First-principles data

r2SCAN+rVV10 gives ordered SrAuSb0.5As0.5 (P-6m2) an E_hull of 18 meV per atom, a cohesive energy (E_coh) of 3.90 eV per atom, a density of states at the Fermi level of 0.06 per eV per atom, an unrenormalized Sommerfeld coefficient γ0 of 0.42 mJ/(mol K²), a calculated density of 8.13 g/cm3 and a formation energy E_f calculated with spin–orbit coupling (SOC) of -1.014 eV per atom.

r2SCAN+U predicts that Ba5Ti4MoO15 (Cmmm) has an E_hull of 5 meV per atom, a density of states at the Fermi level of 0.03 per eV per atom, an unrenormalized Sommerfeld coefficient γ0 of 1.8 mJ/(mol K²) and a calculated density of 6.24 g/cm3.